Calculated properties

We ran r²SCAN on trigonal Mg15Ti2O14NF4 [No. 164] and found that its cell volume V is 352.4 Å³ and its number of formula units Z is 1.
When orthorhombic Mg3SSe2 [No. 71] is calculated with PBEsol, the cell volume V (12 atoms) is 231.0 Å³.